Calculated properties

crystal & space group & method & result \\
\hline
BiBr$_{5}$Mn & C2/c & r2SCAN+U+rVV10 & net magnetic moment 0.00 μB per formula unit \\
α-B$_{3}$BiO$_{6}$ & - & HSE & magnetic moment per formula unit 0.00 μB \\